First-principles data

Compound	Space group	Functional	Result
YMgNi2Ge2	P-3m1	r2SCAN meta-GGA	states at the Fermi level per eV per atom of its element (Y 4d) 0.63; states at the Fermi level per eV per atom of its element (Ni 3d) 0.56; states at the Fermi level per eV per atom of its element (Ge 4s) 0.020; states at the Fermi level per eV per atom of its element (Ge 4p) 0.47
Sc3NiAl3Ge2	P-62m	r2SCAN meta-GGA	states at the Fermi level per eV per atom of its element (Sc 3d) 0.68; states at the Fermi level per eV per atom of its element (Ni 3d) 0.56; states at the Fermi level per eV per atom of its element (Al 3p) 0.23; states at the Fermi level per eV per atom of its element (Ge 4s) 0.025; states at the Fermi level per eV per atom of its element (Ge 4p) 0.15
Sc3Mg12Ag	P4/mmm	r2SCAN meta-GGA	states at the Fermi level per eV per atom of its element (Sc 3d) 1.52; states at the Fermi level per eV per atom of its element (Ag 4d) 0.032
Ba4LaPd3O12	C2/m	r2SCAN meta-GGA	states at the Fermi level per eV per atom of its element (Ba 5d) 0.064; states at the Fermi level per eV per atom of its element (La 5d) 0.030; states at the Fermi level per eV per atom of its element (La 4f) 0.036; states at the Fermi level per eV per atom of its element (Pd 4d) 0.88; states at the Fermi level per eV per atom of its element (O 2p) 0.45
Sr6Ag3Zn	P21/m	r2SCAN meta-GGA	states at the Fermi level per eV per atom of its element (Sr 4d) 0.77; states at the Fermi level per eV per atom of its element (Ag 4d) 0.024; states at the Fermi level per eV per atom of its element (Zn 3d) 0.005
Hf3Zr2Rh2	C2/m	r2SCAN meta-GGA	states at the Fermi level per eV per atom of its element (Hf 5d) 0.75; states at the Fermi level per eV per atom of its element (Zr 4d) 1.42; states at the Fermi level per eV per atom of its element (Rh 4d) 0.32
Rh3CuGa4	I4/mmm	r2SCAN meta-GGA	states at the Fermi level per eV per atom of its element (Rh 4d) 0.40; states at the Fermi level per eV per atom of its element (Cu 3d) 0.11; states at the Fermi level per eV per atom of its element (Ga 4s) 0.035; states at the Fermi level per eV per atom of its element (Ga 4p) 0.16
TiSnBi	Fddd	r2SCAN meta-GGA	states at the Fermi level per eV per atom of its element (Ti 3d) 0.74; states at the Fermi level per eV per atom of its element (Sn 5s) 0.014; states at the Fermi level per eV per atom of its element (Sn 5p) 0.29; states at the Fermi level per eV per atom of its element (Bi 6s) 0.009; states at the Fermi level per eV per atom of its element (Bi 6p) 0.29
Cs2Ce2ScS6	C2/m	r²SCAN+rVV10	states at the Fermi level per eV per atom of its element (Ce 5d) 0.008; states at the Fermi level per eV per atom of its element (Ce 4f) 5.11; states at the Fermi level per eV per atom of its element (Sc 3d) 0.009; states at the Fermi level per eV per atom of its element (S 3p) 0.005
La4Au2In5	P2/m	r2SCAN meta-GGA	states at the Fermi level per eV per atom of its element (La 5d) 1.02; states at the Fermi level per eV per atom of its element (La 4f) 0.12; states at the Fermi level per eV per atom of its element (Au 5d) 0.059; states at the Fermi level per eV per atom of its element (In 5s) 0.041; states at the Fermi level per eV per atom of its element (In 5p) 0.50
Sr2Rh3Ir	R-3m	r2SCAN meta-GGA	states at the Fermi level per eV per atom of its element (Sr 4d) 0.14; states at the Fermi level per eV per atom of its element (Rh 4d) 0.98; states at the Fermi level per eV per atom of its element (Ir 5d) 1.17
AgZnSn	I4/mmm	r2SCAN meta-GGA	states at the Fermi level per eV per atom of its element (Ag 4d) 0.034; states at the Fermi level per eV per atom of its element (Zn 3d) 0.004; states at the Fermi level per eV per atom of its element (Sn 5s) 0.070; states at the Fermi level per eV per atom of its element (Sn 5p) 0.38